First-principles data

| Compound | Space group | Method | Energy above hull [meV/atom] | Cohesive energy [eV/atom] | States at Fermi level [per eV per atom] | Unenhanced Sommerfeld coefficient [mJ/(mol K²)] | Density [g/cm³] | Formation energy with spin-orbit coupling [eV/atom] |
|---|---|---|---|---|---|---|---|---|
| In5Ru2Hf4 | P2/m, #10 | r2SCAN | 57 | 4.97 | 0.52 | 13.5 | 10.76 | -0.421 |